Calculated properties

Within HSE06, ordered Mg0.125Cd0.875O (space group P3m1) is found to have a calculated energy gap of 1.46 eV. Within r²SCAN, cobalt (space group Fm-3m) is found to have a compression modulus of 212 GPa. In experiments on it, the bulk modulus is 187 GPa (fcc).